Calculated properties

formula  space group  method  remark  result
PbSe3  P21/m, #11  r2SCAN+rVV10  -  volume of the conventional unit cell 237.0 Å³; number of atoms in the cell 8; volume per atom 29.62 Å³
TiNiGe  P-6m2  HSE06 hybrid DFT  -  unit cell volume 40.66 Å³; number of formula units Z 1
Ta2CrMn2Fe  C2/m, #12  DFT (PBEsol)  -  volume of the unit cell (12 atoms) 154.0 Å³; volume per atom 12.83 Å³
W2TiSi2C5  R3m, #160  PET-MAD-S 1.6 (machine-learned potential)  -  unit cell volume (hexagonal axes, 30 atoms) 352.9 Å³
FeCo5Ga2  I4/mmm, #139  DFT (PBEsol)  -  unit cell volume (16 atoms) 180.6 Å³
Ca5TeS4  I4/mmm, #139  r2SCAN meta-GGA  -  unit cell volume (20 atoms) 502.2 Å³
Ba2Ir2Al7Cd  P2/m, #10  DFT (PBEsol)  -  unit cell volume 257.2 Å³; number of formula units Z 1
Y2Rh3Si  R-3m, #166  DFT (PBEsol)  -  unit cell volume (hexagonal axes) 302.9 Å³; number of formula units Z 3
MoSiGe  I4mm, #107  PET-MAD-S 1.6 (machine-learned potential)  -  unit cell volume (6 atoms) 84.74 Å³
AgCoSbTe3  P21, #4  r2SCAN+rVV10  -  cell volume V (Z = 2) 283.3 Å³
Ga2PAs  P3m1  r2SCAN+D4  -  cell volume V 84.86 Å³; number of formula units Z 1; volume per atom 21.21 Å³
Sr3ZnAs2O9  P-3m1  r2SCAN meta-GGA  -  volume of the unit cell 171.9 Å³; number of formula units Z 1
berlinite AlPO4  P3121, #152  DFT (PBE)  -  unit cell volume 247.9 Å³; number of atoms in the cell 18; volume per atom 13.77 Å³
Ge2Zn2SeTe3  P4/mmm  PET-OMat-S (machine-learned potential)  -  volume of the unit cell 196.9 Å³; number of atoms in the cell 8
CsRbK2Pt2Te4  C2  HISS  -  unit cell volume 700.9 Å³; number of formula units Z 2
Cd2Zn2STe3  Pm  r2SCAN meta-GGA  doubtful: two programs disagree under PBEsol  cell volume V 234.7 Å³; number of atoms in the cell 8